- AgScSeS [Cm]: DFT (r2SCAN) energy above hull 29 meV/atom, cohesive energy 4.44 eV/atom, density 5.26 g/cm³
- Br5ClHfIn2 [I4mm]: r2SCAN+rVV10 energy above hull 12 meV/atom, cohesive energy 3.61 eV/atom, density 5.03 g/cm³, formation energy with spin-orbit coupling -1.301 eV/atom
- AgCrS4Ti [P2/m]: DFT (r2SCAN) energy above hull 13 meV/atom, cohesive energy 4.32 eV/atom, density 4.18 g/cm³
- Ca3La2N4 [C2/m]: DFT (r2SCAN) energy above hull 78 meV/atom, cohesive energy 4.83 eV/atom, density 4.43 g/cm³